Calculations on amorphous Si41Ge17Te42 with r²SCAN+rVV10 (remark: a learned potential made the glass) yield a vibrational entropy S_vib at 300 K of 4.31 k_B per atom and an E_ZPE of 36.1 meV per atom. Calculations on orthorhombic SrInSn4 (Immm) with r2SCAN meta-GGA yield an E above hull of 46 meV per atom, a cohesive energy of 3.14 eV per atom, a Fermi-level density of states of 0.38 per eV per atom, a bare Sommerfeld coefficient of 5.34 mJ/(mol K²), a calculated density of 6.36 g cm⁻³ and a DFT+SOC formation energy of -0.271 eV per atom. Calculations on tetragonal Co2Cu2Al(001) surface (I4/mmm) (film thickness 14.2 Å) with PBEsol+DMFT yield a Sommerfeld coefficient γ of 29.850 mJ/(mol K²). With r2SCAN meta-GGA, we obtain for ScAu4Al3 (R-3m) an E above hull of 103 meV per atom, a cohesive energy of 4.07 eV per atom, a Fermi-level density of states of 0.39 per eV per atom, a bare Sommerfeld coefficient of 7.28 mJ/(mol K²), a calculated density of 11.11 g cm⁻³ and a DFT+SOC formation energy of -0.535 eV per atom.